DFT results

At the HSE06 level, the (100) silver indium sulfide surface (Pna21) (14.0 Å thick) shows a surface energy of 0.40 J/m2.

According to r²SCAN, La6Sn3N2 (I4/mmm) (remark: metallic, and in good metals electrons carry most of the heat) has a bulk over shear modulus of 1.97, a longitudinal sound speed of 3.93 km/s, a transverse sound speed of 2.16 km/s, a mean sound speed of 2.41 km/s, a Debye temperature of 231 K and a minimum lattice thermal conductivity of 0.48 W/(m K).

According to r²SCAN, PdPtS2 (Pmmm) (calculated at 300 K) has a frequency below which heat is carried (50%) of 66 cm-1 and a frequency below which heat is carried (90%) of 131 cm-1.

At the r²SCAN level, SrWON2 (Pca21) (calculated at 600 K) shows a frequency below which heat is carried (50%) of 79 cm-1 and a frequency below which heat is carried (90%) of 427 cm-1.

According to mBEEF, SrAuTeF (P4/nmm) has a formation energy of -2.03 eV/atom.

According to HSE06, Bi6AuO12 (R-3) has a computed gap of one spin of 2.01 eV.

At the r²SCAN level, Y2Ag3Sn (Fmmm) shows a permittivity at 633 nm (ε1) of -4.6 and a permittivity at 633 nm (ε2) of 12.

At the r²SCAN level, Ba2PdHfO6 (Fm-3m) shows a highest NQR line (O) of 2.24 MHz.

According to r²SCAN, Ba2Rh3Ir2B4 (Fmmm) has a states at Fermi level with spin-orbit coupling of 0.41 per eV per atom.

According to r²SCAN, 1:2 ordered perovskite barium calcium niobate (remark: has imaginary modes) has a most imaginary phonon frequency of -56 cm-1, a highest phonon frequency of 827 cm-1 and a highest longitudinal phonon frequency at gamma of 820 cm-1.

According to r²SCAN, Mg6PtBi2 (P-62m) has a colour CIELAB (L*) of 80, a colour CIELAB (a*) of -2, a colour CIELAB (b*) of 1 and a colour CIELAB (C*) of 2.

According to r²SCAN+rVV10, C7H7MnN7O (Cc) has an energy above hull of 319 meV/atom, a cohesive energy of 4.82 eV/atom and a density of 1.80 g/cm³.

According to r²SCAN with HSE06 band edges, the V_As defect in Zn2Si2SbAs3 (C2) (Wyck. 4c, x/a = 0.25, y/b = 0.27, z/c = 0.74) (remark: further charges may be stable) has a zero phonon line (hole capture at charge 0) of 0.76 eV and a relaxation energy (hole capture at charge 0) of 0.52 eV.

At the r²SCAN level, La5MnPb3 (Pbcm) shows a computed band gap of 0.00 eV.

At the r²SCAN level, Ca2Au7Zn (P-4m2) shows a colour CIELAB (L*) of 80, a colour CIELAB (a*) of 1, a colour CIELAB (b*) of 14 and a colour CIELAB (C*) of 14.

At the r²SCAN level, ScMg6Zn6 (Immm) shows an electrons outside the atoms per formula unit of 0.55.

According to HISS, NaTbO2 (I41/amd) (under biaxial strain of -1% in the (001) plane) has a computed band gap of 5.77 eV.

According to r²SCAN+rVV10, La6MnTe2 (P-62m) has a sizes of spin moments (with spin-orbit coupling, La) of 0.22 μB, a sizes of spin moments (with spin-orbit coupling, Mn) of 3.97 μB and a net spin moment (with spin-orbit coupling) of 0.58 μB per formula unit.

According to r²SCAN, V6MnFe (Pm-3) has a site moments (V) of -0.34 μB, a site moments (Mn) of 2.51 μB and a site moments (Fe) of 1.93 μB.

At the r²SCAN with HSE06 band edges level, the Pb_Bi defect in low-temperature monoclinic bismuth phosphate (optimal growth conditions for forming the defect) (remark: further charges may be stable) shows a formation energy with Fermi level at valence band top (charge -1) of 2.50 eV.

At the r²SCAN level, MgNi2Al (Fm-3m) shows a reflectance (450 nm) of 43 %, a reflectance (550 nm) of 44 %, a reflectance (633 nm) of 51 % and a reflectance (650 nm) of 52 %.

According to HSE06, Br substituting for Te (site 2 of 2) in ScTe (P63/mmc) (1 in 16) has a substitution energy of 1.06 eV.

According to r²SCAN with HSE06 band edges, the F_O defect in Ag3BiO3 (I41) (Wyckoff position 8b (0.04, 0.28, 0.65), chemical potentials fixed by the host's decomposition products) (remark: further charges may be stable) has a formation energy with Fermi level at valence band top (charge +1) of -0.15 eV, a formation energy with Fermi level at valence band top (charge -1) of 3.67 eV, a formation energy with Fermi level at valence band top (charge -2) of 6.36 eV and a formation energy with Fermi level at valence band top (charge -3) of 9.03 eV.

At the r²SCAN+rVV10 level, CsMgInAs2 (C2/m) (remark: elastically unstable) shows an elastic constant (C44) of -6.8 GPa, an elastic constant (C55) of 8.3 GPa, an elastic constant (C66) of 17.8 GPa, an elastic constant (C15) of 0.0 GPa, an elastic constant (C25) of 0.9 GPa and an elastic constant (C35) of -1.7 GPa.